Simulation summary

Within BEEF-vdW, monoclinic Bi3SbO2S4 (space group Cm, #8) is found to have a volume of the unit cell (20 atoms) of 471.3 Å³.
orthorhombic AgCu2Sn (space group Pmn21, #31) was studied in PET-OMAD-S (machine-learned potential), where its volume of the unit cell (Z = 2) equals 122.3 Å³.
rhombohedral CdGeBr6 (space group R-3, #148) was studied in DFT (PBEsol), where its volume of the unit cell (hexagonal axes) equals 656.4 Å³, its number of atoms in the cell equals 24 and its volume per atom equals 27.35 Å³.
monoclinic Ag2Li2MoO4 (space group C2/m, #12) was studied in DFT (PBEsol), where its volume of the unit cell (18 atoms) equals 216.5 Å³.
Within PET-OMat-S (machine-learned potential), rhombohedral europium oxyfluoride is found to have a volume of the unit cell (hexagonal axes) of 264.2 Å³ and a number of atoms in the cell of 18.
Within DFT (PBEsol), cubic Pd2Al3Sn (space group Pn-3m, #224) is found to have a volume of the unit cell (Z = 2) of 218.5 Å³.
Within PET-OMat-S (machine-learned potential), anti-CdI2-type dititanium oxide is found to have a volume of the unit cell (3 atoms) of 36.93 Å³ and a volume per atom of 12.31 Å³.
cubic YbNiH3 (space group Pm-3m, #221) was studied in DFT (r2SCAN), where its volume of the unit cell equals 42.30 Å³ and its number of formula units Z equals 1.
zinc-blende aluminum phosphide (space group F-43m, #216) was studied in DFT (PBEsol), where its volume of the unit cell equals 163.7 Å³, its number of formula units Z equals 4 and its volume per atom equals 20.46 Å³.
Within r2SCAN+rVV10, monoclinic B2SeS (space group P2/m, #10) is found to have a volume of the unit cell of 121.6 Å³, a number of formula units Z of 2 and a volume per atom of 15.20 Å³.
Within GFN1-xTB (tight binding), orthorhombic InAl2PAs2 (space group Imm2, #44) is found to have a volume of the unit cell of 274.2 Å³, a number of atoms in the cell of 12 and a volume per atom of 22.85 Å³.
Within SCAN+rVV10, tetragonal WNb (space group P42/mmc, #131) is found to have a volume of the unit cell of 134.6 Å³ and a number of formula units Z of 4.